According to r2SCAN, LaCoGa (space group C2/m) has a bulk modulus of 61 GPa.
According to MACE-MPA-0 (machine-learned potential), a Bi-on-Al substitution in V3Al (space group Pm-3n) (1 of 8 replaced) has an energy of substitution of 1.11 eV.
At the r2SCAN level, lanthanum fluorocarbonate (space group P-62m) (remark: signs depend on the cell's orientation) shows an optical-phonon contribution to the Pockels tensor element r11 of -2.20 pm/V.
According to r2SCAN with spin–orbit coupling, holes in KInP2S7 (space group C2) has a maximum power factor divided by relaxation time at 300 K of 11 ×10¹⁰ W/(m K² s), a maximum power factor divided by relaxation time at 600 K of 16 ×10¹⁰ W/(m K² s) and a maximum power factor divided by relaxation time at 900 K of 17 ×10¹⁰ W/(m K² s).
At the r2SCAN level, RbHgF5 (space group C2/m) shows a centroid of the phonon DOS of 209 1/cm, a Debye temperature from the mean lattice vibrational frequency of 402 K, a largest gap in the vibrational density of states (VDOS) of 84 1/cm, a zero-point vibrational energy (ZPVE) of 38.9 meV/atom and an isochoric specific heat capacity (298 K) of 0.407 J/g·K.
At the r2SCAN level, VMnNi4 (space group C2/m) shows an elastic stiffness C11 of 335 GPa, an elastic stiffness C12 of 125 GPa, an elastic stiffness C13 of 90.0 GPa, an elastic stiffness C22 of 328 GPa, an elastic stiffness C23 of 89.1 GPa and an elastic stiffness C33 of 360 GPa.
According to r2SCAN, Sr2Pd4BiSb3 (space group P-4m2) has an ε_2^inter(0.5 eV) of 112, an ε_2^inter(0.75 eV) of 43, an ε_2^inter(1 eV) of 27, an ε_2^inter(1.25 eV) of 25, an ε_2^inter(1.5 eV) of 15 and an ε_2^inter(2 eV) of 6.6.
At the r2SCAN+rVV10 level, amorphous Ge36P7S6Se51 (remark: a learned potential made the glass) shows a mass density (ρ) of 4.20 g/cm^3.